{"compound": "Fe2P2O7", "space_group": "P-1", "method": "r²SCAN+U", "total spin moment per formula unit [μB]": 0.00}
{"compound": "MgPtSn", "space_group": "F-43m", "method": "GGA-PBE", "net magnetic moment [μB per formula unit]": 0.00}